Computed values

Formula & Symmetry & Method & Result \\
\hline
Sr$_{2}$PtAu$_{3}$Al$_{4}$ & #115 & r2SCAN & states at the Fermi level per eV per atom of its element (Sr 4d) 0.58; states at the Fermi level per eV per atom of its element (Pt 5d) 0.28; states at the Fermi level per eV per atom of its element (Au 5d) 0.094; states at the Fermi level per eV per atom of its element (Al 3p) 0.55 \\
Y$_{12}$Ga$_{7}$Si & #140 & r2SCAN & nearest neighbours (Ga–Ga) 2.78 Å; nearest neighbours (Y–Ga) 2.92 Å; nearest neighbours (Y–Si) 2.99 Å \\